Computed values

Formula, Symmetry, Method, Result
Hf6W3Pd2Au, "Cmmm, no. 65", r2SCAN, volume of the conventional unit cell 441.1 Å³; number of atoms in the cell 24
CrB-type strontium monosilicide, "Cmcm, no. 63", PBE, volume of the conventional unit cell 222.2 Å³; number of atoms in the cell 8; volume per atom 27.77 Å³
CaFeSb2, "P4/nmm, no. 129", PBEsol, volume of the conventional unit cell 181.3 Å³; number of formula units Z 2
Er2CuAl3, R-3m, LDA, volume of the conventional unit cell (hexagonal axes) 322.7 Å³; number of atoms in the cell 18
TbSnGe, Cmcm, r2SCAN+rVV10, volume of the conventional unit cell 282.1 Å³; number of atoms in the cell 12; volume per atom 23.51 Å³
Ni7AlGe2, I4/mmm, r2SCAN, volume of the conventional unit cell 245.0 Å³; number of atoms in the cell 20; volume per atom 12.25 Å³
MnV2S6, "C2/m, no. 12", rev-vdW-DF2, volume of the conventional unit cell (18 atoms) 302.6 Å³
LuCr4Cm3O12, Pm, r2SCAN+U, volume of the conventional unit cell (20 atoms) 226.0 Å³; volume per atom 11.30 Å³
ScRh2Be, "P4/mmm, no. 123", r2SCAN, volume of the conventional unit cell (4 atoms) 54.24 Å³; volume per atom 13.56 Å³
RbMgAlP2, "P2/c, no. 13", r2SCAN, volume of the conventional unit cell (20 atoms) 492.4 Å³
barium titanium selenide (BaTiSe3), "P4mm, no. 99", r2SCAN, volume of the conventional unit cell 130.8 Å³; number of formula units Z 1
carborundum (SiC), "Cmmm, no. 65", HSE06+D3(BJ), volume of the conventional unit cell (Z = 4) 112.8 Å³
ScLuO3, R32, PBE, volume of the conventional unit cell (hexagonal axes) 389.5 Å³; number of atoms in the cell 30
ZnS, P63mc, PET-OMat-S (machine-learned potential), volume of the conventional unit cell (Z = 16) 646.5 Å³
AlN, R3m, PET-OMAD-S (machine-learned potential), volume of the conventional unit cell (hexagonal axes) 314.6 Å³; number of formula units Z 15; volume per atom 10.49 Å³
γ-TiCu, -, PBEsol, volume of the conventional unit cell 55.27 Å³; number of atoms in the cell 4
UCr4C4, I4/m, r2SCAN, volume of the conventional unit cell (Z = 2) 188.2 Å³; volume per atom 10.46 Å³
LiV4O10, "C2/m, no. 12", r2SCAN, volume of the conventional unit cell 381.0 Å³; number of formula units Z 2
zircon-type holmium orthophosphate, -, HSE06, volume of the conventional unit cell 283.4 Å³; number of formula units Z 4
cubic mercuric telluride, "F-43m, no. 216", Stillinger-Weber (force field), volume of the conventional unit cell 269.6 Å³; number of atoms in the cell 8
CePdTl, "P-62m, no. 189", r2SCAN, volume of the conventional unit cell 215.1 Å³; number of atoms in the cell 9
Ba2BiNbO6, "P4/mmm, no. 123", PET-MAD-S 1.6 (machine-learned potential), volume of the conventional unit cell 156.9 Å³; number of atoms in the cell 10
SrNiF6, R-3, SCAN+rVV10, "volume of the conventional unit cell (hexagonal axes, Z = 3) 308.1 Å³"
molybdenum diarsenide (MoAs2), "I4/mmm, no. 139", PBEsol, volume of the conventional unit cell 94.53 Å³; number of formula units Z 2